DFT results

RbScS2O8 [P-3m1] by SevenNet-0 (machine-learned potential) → unit-cell volume 201.0 Å³, number of atoms in the cell 12
Y3O4Cl [Cmcm] by DFT (r2SCAN) → unit-cell volume (Z = 4) 542.7 Å³
BeCu2GeTe4 [I-42m] by r²SCAN+rVV10 → unit-cell volume (16 atoms) 404.9 Å³, volume per atom 25.31 Å³
Cu3Au-type PdCu3 by OFR2 → unit-cell volume 48.88 Å³, number of formula units Z 1
CuMnSnTe3 [P21/m] by r²SCAN+rVV10 → unit-cell volume (12 atoms) 319.2 Å³, volume per atom 26.60 Å³
MgCdHg2Te4 [P3m1] by DFT (r2SCAN) → unit-cell volume 280.5 Å³, number of formula units Z 1
Sr4YBi2AlO12 [P21/c] by r²SCAN+rVV10 → unit-cell volume 544.0 Å³, number of atoms in the cell 40
Ra3AsAt2I [Pmmm] by DFT (r2SCAN) → unit-cell volume (Z = 1) 363.0 Å³
Ti2GeN [R-3m] by r²SCAN+D3(BJ)-ATM → unit-cell volume (hexagonal axes) 153.8 Å³, number of formula units Z 3
CdN6 [C2] by PET-OMAD-S (machine-learned potential) → unit-cell volume 413.1 Å³, number of atoms in the cell 28
MgWF6 [Fm-3m] by DFT (r2SCAN) → unit-cell volume 486.4 Å³, number of atoms in the cell 32, volume per atom 15.20 Å³
Gd2Cu2In [P4/mbm] by DFT (r2SCAN) → unit-cell volume (Z = 2) 216.0 Å³
LiOsO3 (lithium osmate) [R-3c] by SevenNet-0 (machine-learned potential) → unit-cell volume (hexagonal axes) 307.4 Å³, number of formula units Z 6, volume per atom 10.25 Å³
1T-palladium ditelluride by DFT (PBEsol) → unit-cell volume 71.68 Å³, number of formula units Z 1, volume per atom 23.89 Å³
NaBiFeNbO6 [R3] by r²SCAN+U → unit-cell volume (hexagonal axes, Z = 3) 372.9 Å³, volume per atom 12.43 Å³
InLiO [P4/mmm] by DFT (PBEsol) → unit-cell volume (3 atoms) 39.63 Å³
AlGa2NAs2 [Imm2] by DFT (r2SCAN) → unit-cell volume 216.5 Å³, number of atoms in the cell 12
HfRuPdGa [I-4m2] by hybrid DFT (HSE06) → unit-cell volume 124.6 Å³, number of formula units Z 2
RuPt [P4/mmm] by DFT (LDA) → unit-cell volume (Z = 1) 27.76 Å³, volume per atom 13.88 Å³
TeI3 [Cm] by r²SCAN+D3(BJ) → unit-cell volume (Z = 4) 683.2 Å³, volume per atom 42.70 Å³
Ni2Ag3 [P-3m1] by PET-OMat-S (machine-learned potential) → unit-cell volume 81.82 Å³, number of formula units Z 1, volume per atom 16.36 Å³
TiNi2Cu [I4/mmm] by DFT (r2SCAN) → unit-cell volume (Z = 2) 94.16 Å³, volume per atom 11.77 Å³
Hf5Zr3N2 [Ibam] by DFT (r2SCAN) → unit-cell volume (40 atoms) 742.4 Å³, volume per atom 18.56 Å³
Lu2ScInO [P4/mmm] by DFT (PBEsol) → unit-cell volume (5 atoms) 92.99 Å³, volume per atom 18.60 Å³